Computed values

* GdFe4Al8 [I4/mmm, #139]: DFT-r2SCAN formation energy -0.37 eV atom⁻¹
* PdPtNi2Ge2 [P4mm, #99], 1/1 superlattice: DFT (LDA) (remark: doubtful: it includes the strain energy of another functional's geometry) formation energy -0.46 eV atom⁻¹